Calculated properties

Task: estimate the HSE06 result for Be on Si's site next to F on C's site in 4H-SiC (P63mc).
Answer: E(+/-) - E_VBM 1.99 eV and E_CBM - E(+/-) 1.15 eV

Q: What does r2SCAN+rVV10 give for As2AtCs5 (I4/mcm, #140)?
A: The arsenic electric field gradient (Vzz) is 29.1 ×10²¹ V/m², the arsenic electric field gradient (EFG) asymmetry parameter is 0.07, the magnitude of the As quadrupole coupling constant is 219 MHz, the highest As NQR frequency is 110 MHz, the astatine electric field gradient (Vzz) is 4.67 ×10²¹ V/m² and the astatine electric field gradient (EFG) asymmetry parameter is 0.00.

Q: What does r2SCAN+U give for double perovskite Ca2FeO6Ta (at T = 600 K)?
A: The cubic anharmonic force as a percentage of the harmonic force at classical thermal displacements is 21, the percentage contribution of four-phonon processes to the scattering of heat-carrying phonons is 12 and the 100 × κC/(κP + κC) is 29.

Q: What does PBEsol+DMFT give for CoCr7 (P4/mmm, #123) (dopant pair: middle)?
A: The largest persistent d-electron local moment in the paramagnet is 1.024 Bohr magnetons and the largest unscreened (instantaneous) d-shell local moment is 2.152 Bohr magnetons.

Q: What does r²SCAN give for a dilithium peroxide(001) slab (C2/m, #12) (top layer Li, then O)?
A: The surface formation energy is 0.35 J m⁻².

Task: estimate the r2SCAN+rVV10 result for hexagonal TaB2 (0001) grown on ζ-Fe2N-type W2C (010).
Answer: work of separation 5.68 J m⁻², shortest nearest-neighbour distance across the interface 2.16 Å and work function difference (film minus the substrate) 0.173 eV

Q: What does r²SCAN give for Pd2Sc3Zn3 (P-62m, #189)?
A: The ⟨q_Bader⟩(Sc) is 1.57 e, the ⟨q_Bader⟩(Pd) is -1.57 e and the ⟨q_Bader⟩(Zn) is -0.52 e.

Q: What does RPA+ on r2SCAN's orbitals give for V_Si-mediated Ga_Si diffusion in elemental silicon (net charge 0, unpaired electrons: 1) (remark: r2SCAN's gap at that k-point is only 0.24 eV in one structure, and the RPA is unsure at small gaps; The program warned of lost_moment and saved_state_not_lowest; this method missed its lab check)?
A: The E_mig for diffusion in three dimensions is 1.32 eV.

Q: What does r2SCAN+rVV10 give for Pa3Rb3S8Ti (R-3m, #166)?
A: The energy above the ground-state hull is 78 meV atom⁻¹, the cohesion energy is 5.23 eV atom⁻¹, the density ρ is 4.95 g/cm3 and the formation enthalpy with spin-orbit coupling is -1.727 eV atom⁻¹.

Task: estimate the r2SCAN+U result for CrFeLi2O8P2 (P21/m, #11).
Answer: ⟨V_Bader⟩(Li) 3.1 Å3, ⟨V_Bader⟩(Fe) 10.1 Å3, ⟨V_Bader⟩(Cr) 10.8 Å3, ⟨V_Bader⟩(P) 2.8 Å3 and ⟨V_Bader⟩(O) 14.4 Å3

Q: What does HSE06 give for holes in NdRuAsO (P4/nmm)?
A: The thermopower at 300 K for a doping level of 1e+18 cm⁻³ is 1 μV/K, the thermopower at 300 K for a doping level of 1e+19 cm⁻³ is 1 μV/K, the thermopower at 300 K for a doping level of 1e+20 cm⁻³ is 1 μV/K and the thermopower at 300 K for a doping level of 1e+21 cm⁻³ is 0 μV/K.

Task: estimate the rVV10 result for Ti2Sn3S7Se3 (P3m1) (+0.75% uniaxial strain along [11-20]) (remark: doubtful: the cells may differ in a second way, such as a distortion that only some of them made, so their differences needn't come from the stated change).
Answer: average nearest-neighbor distance ⟨dNN⟩ 2.567 Å and shortest center-to-vertex distance in the S coordination polyhedron 2.450 Å

Q: What does r2SCAN+rVV10 give for Na2Cr2VTe6 (C2/m)?
A: The atomic volume is 27.3 A^3/atom.

Q: What does r²SCAN give for Br2Cs3ORb (Immm, #71)?
A: The computed band gap is 0.93 eV.

Task: estimate the r2SCAN+rVV10 result for a GeInTe3(0001) slab (P-31m, #162) (top layer 3 Te, then Ge).
Answer: surface formation energy 0.14 J m⁻²

Q: What does HSE06 with spin–orbit coupling give for Ba5Sb4 (Cmce, #64)?
A: The ratio of electrical conductivity to relaxation time at 600 K without doping is 0.014 ×10¹⁸ per Ω m s and the ratio of electrical conductivity to relaxation time at 900 K without doping is 0.19 ×10¹⁸ per Ω m s.

Task: estimate the r²SCAN result for Au3InSn (Pmmn, #59).
Answer: DOS(EF) 0.37 per eV per atom

Q: What does r2SCAN with spin–orbit coupling give for free holes in BaCuLaS3 (Pnma, #62) (remark: The undoped crystal's own electrons and holes change the coefficient by 10 μV/K or more up to 10¹⁸ per cm³ at 900 K, and the second set's often at heavier doping and lower temperature too. Those values hang on the gap, and on giving electrons and holes the same relaxation time. r2SCAN usually makes a gap too narrow)?
A: The thermopower at 300 K for a doping level of 1e+18 cm⁻³ is 567 μV/K, the thermopower at 300 K for a doping level of 1e+19 cm⁻³ is 373 μV/K, the thermopower at 300 K for a doping level of 1e+20 cm⁻³ is 205 μV/K and the thermopower at 300 K for a doping level of 1e+21 cm⁻³ is 123 μV/K.

Task: estimate the HSE06 result for interstitial O in GaAl3O6 (P-1) (remark: further charges may be stable).
Answer: zero-phonon line (ZPL) for hole capture at q = -1 3.23 eV, reorganization energy for hole capture by the q = -1 defect 2.48 eV, average vibrational quantum for hole capture by a center of charge -1 55 meV, lower limit of the Huang-Rhys parameter for hole capture at q = -1 45.1 and classical barrier ΔEb for non-radiative hole capture in the -1 charge state 0.06 eV

Q: What does r²SCAN give for an InLa4Te3(001) slab (I4/mmm, #139) (remark: on the La2InTe side of (001), with the saddle 0.21 eV below the gas)?
A: The DFT-r2SCAN reaction barrier for H2O dissociation starting from the free molecule and clean surface is 0.00 eV.

Q: What does MACE-MPA-0 (machine-learned potential) give for GaInSTe3Zn (P1, #1)?
A: The polycrystalline transverse sound velocity is 1.825 km/s and the Debye temperature derived from elastic moduli is 192.7 K.

Q: What does r2SCAN+rVV10 with HSE06 band edges give for cubic InAs (110) on cubic BN (110)?
A: The valence band discontinuity ΔEv (positive if higher in the film) is 1.93 eV and the conduction band discontinuity ΔEc (positive if higher in the film) is -3.57 eV.

Q: What does r²SCAN give for CoLa6S14Sn2 (P3, #143)?
A: The first-neighbor distance r(Sn–S) is 2.35 Å, the first-neighbor distance r(Co–S) is 2.57 Å and the first-neighbor distance r(La–S) is 2.82 Å.

Task: estimate the r2SCAN+U+rVV10 result for Br3FeK (Pnma, #62).
Answer: average second-order on-site IFC of K atoms 28 N/m, average second-order on-site IFC of Fe atoms 80 N/m and average second-order on-site IFC of Br atoms 59 N/m

Task: estimate the HSE06 result for AgBi2HgSr2 (P3m1, #156) (2:2 superlattice).
Answer: E_f -0.65 eV atom⁻¹

Measurements on ZrSiO4 (phase not stated) find a formation enthalpy of -2034.7 kJ/mol (298 K).
Task: estimate the r²SCAN result for reidite (zirconium orthosilicate) (I41/a, #88).
Answer: E_f -3.35 eV atom⁻¹

Task: estimate the r²SCAN result for Pd8SrZn4 (I4/mmm, #139).
Answer: strontium electric field gradient (Vzz) -1.70 ×10²¹ V/m², strontium electric field gradient (EFG) asymmetry parameter 0.00, magnitude of the Sr quadrupole coupling constant 12.6 MHz, highest Sr NQR frequency 2.10 MHz, zinc electric field gradient (Vzz) 3.84 ×10²¹ V/m² and zinc electric field gradient (EFG) asymmetry parameter 0.10

Q: What does r2SCAN+rVV10 give for S4Sr2V (Pnn2, #34)?
A: The energy above the ground-state hull is 92 meV atom⁻¹, the cohesion energy is 4.80 eV atom⁻¹ and the density ρ is 3.31 g/cm3.

Task: estimate the r²SCAN result for Ti2NbZn (P4/mmm).
Answer: CIE L* 79, CIE 1976 a* coordinate -3, CIELAB b* -1 and chroma C* 3

Task: estimate the r2SCAN+rVV10 result for CuFr2MnS4 (Fddd, #70).
Answer: magnitude of the S quadrupole coupling constant 11.4 MHz and highest S NQR frequency 6.45 MHz

Task: estimate the HSE06, on the structure from r2SCAN result for Ca2Mn3O8 (C2/m).
Answer: electronic dielectric constant 4.85

Q: What does PBEsol+D3(BJ) give for γ-dimagnesium silicate (+3% [111] uniaxial strain)?
A: The strain energy per atom is 8.083 meV atom⁻¹ and the σ (uniaxial, tension positive) is 9.283 GPa.